crystal; space group; case; theory; remark; result
FrCrF4; P-62m; -; r²SCAN+U; -; "hull distance 0.0 meV/atom; mass per unit volume 5.41 g cm⁻³; formation energy E_f calculated with spin–orbit coupling (SOC) -3.088 eV atom⁻¹"
magnesium zirconate (MgZrO3); R-3, rhombohedral; (11-20) surface plane, 5.3 Å thick; MACE-MPA-0 (machine-learned potential); -; γ_surf 0.9 J m-2
TlU2O6; Imma, orthorhombic; -; r²SCAN+U; -; net magnetic moment μ 0.0 μB per atom
CaLu2; Fd-3m, cubic; -; r²SCAN; -; heat of formation 0.2 eV atom⁻¹
In2GeSe; I-42d; Se on Ge's site, in the growth that favours it most; r²SCAN+rVV10 with HSE06 band edges; further charges may be stable; "defect formation energy ΔHD,q (q = +2, EF = EV) -0.76 eV; defect formation energy ΔHD,q (q = +1, EF = EV) -0.29 eV; defect formation energy ΔHD,q (q = 0, EF = EV) 0.20 eV"
Ba4SbTe2; I41/amd, tetragonal; -; r²SCAN+rVV10; -; "principal EFG component Vzz at the Ba site -3.19 ×10²¹ V/m²; Ba quadrupolar asymmetry parameter ηQ 0.22; magnitude of e²qQ/h at the Ba site 18.2 MHz; highest Ba NQR frequency 9.18 MHz; principal EFG component Vzz at the Sb site 3.46 ×10²¹ V/m²; Sb quadrupolar asymmetry parameter ηQ 0.00"
MnV2O6; C2/c; at 600 K; r²SCAN+U; -; "frequency below which phonons contribute 50% of κL in 100 nm grains 104 cm-1; frequency below which phonons contribute 90% of κL in 100 nm grains 757 cm-1"
MnPt3Se8; R-3m, rhombohedral; temperature: 600 K; r²SCAN+rVV10; -; "median velocity of phonons carrying heat along the best-conducting direction 1.9 km s⁻¹; median phonon scattering time for heat-carrying modes in the direction of best heat conduction 22 ps"
K2NdSmS4; P2/m; -; r²SCAN+rVV10; 4f levels left out; "hull distance 1 meV/atom; mass per unit volume 3.85 g cm⁻³"
K2TeI6; R-3; -; optB88-vdW; -; minimum optical phonon frequency ω_min at the Γ point (imaginary modes negative) 25.19 cm-1
CuAl3P2Se2; P-4m2, tetragonal; temperature: 300 K; r²SCAN; -; "single-grain lattice thermal conductivity κl (a axis, 100 nm grain) 6.6 W m⁻¹ K⁻¹; κL along b in a single 100 nm grain 6.6 W m⁻¹ K⁻¹; intragrain lattice thermal conductivity along c for a grain size of 100 nm 1.5 W m⁻¹ K⁻¹"
Sr3Ga2TaO9; P-3m1; -; r²SCAN; -; "log-log slope of magnetic moment versus volume 0.15; incompressibility K 172 GPa"